DFT results

r2SCAN meta-GGA run on Y2Ga3Al3(BO3)8 [P1] finished: formation energy = -2.84 eV/atom